DFT results

Formula	Space group	Functional	Result
ScIn₃Se₆	P3m1	r2SCAN+rVV10	cell volume (Z = 1) 273.4 Å³
Re₃B₄	Cmcm	DFT-r2SCAN	unit cell volume (28 atoms) 277.5 Å³; volume per atom 9.910 Å³
Pt₂CoNiSi₄	Pm	MACE-MPA-0 (machine-learned potential)	unit cell volume (8 atoms) 109.2 Å³; volume per atom 13.64 Å³
Nb₂MoZn	P4/mmm	DFT-PBEsol	unit cell volume 64.06 Å³; number of atoms in the cell 4